Computed values

Zn5Au3La2 in Ibam, #72 by DFT (r2SCAN) => unit cell volume 812.4 Å³, number of formula units Z 4
AlMoTi in P3m1, #156 by DFT (PBE) => unit cell volume (3 atoms) 48.65 Å³
NF3 in Pnma, #62 by HSE06+D3 => unit cell volume (Z = 4) 264.2 Å³, volume per atom 16.51 Å³
fcc Co by DFT (PBEsol) => unit cell volume 41.53 Å³, number of atoms in the cell 4
AlLiK2P2 in Ibam, #72 by DFT-LDA => unit cell volume (24 atoms) 516.6 Å³
CeTlLi2Br6 in R3, #146 by r2SCAN+U => unit cell volume (hexagonal axes) 917.4 Å³, number of atoms in the cell 30
In2Cu3 in C2/m, #12 by DFT (PBEsol) => unit cell volume 315.4 Å³, number of atoms in the cell 20
In2Si4O11 in P-1 by HSE06+D3(BJ) => unit cell volume (17 atoms) 247.7 Å³, volume per atom 14.57 Å³
Pd2Ni3Ir3Si8 in Cm by DFT (PBEsol) => unit cell volume 428.7 Å³, number of formula units Z 2
Al3Zr5N in P6_3/mcm, #193 by DFT (r2SCAN) => unit cell volume (Z = 2) 330.7 Å³
ZnMgTe2 in Pmn2_1, #31 by DFT (r2SCAN) => unit cell volume (8 atoms) 248.6 Å³, volume per atom 31.07 Å³
TiCaSeO6 in P-31m, #162 by SevenNet-0 (machine-learned potential) => unit cell volume 233.6 Å³, number of formula units Z 2
Nb7TaC8 in Fmm2, #42 by MACE-MPA-0 (machine-learned potential) => unit cell volume (64 atoms) 752.6 Å³, volume per atom 11.76 Å³
AlIn4P4Sb in R3m, #160 by optB88-vdW => unit cell volume (hexagonal axes) 821.8 Å³, number of atoms in the cell 30, volume per atom 27.39 Å³
Sn6GaCd6Ag14GdTe14Se14 in P1, #1 by r2SCAN+rVV10 => unit cell volume (56 atoms) 1671 Å³
ZnFe3 in R-3m, #166 by DFT-LDA (remark: doubtful) => unit cell volume (hexagonal axes, Z = 3) 123.2 Å³, volume per atom 10.26 Å³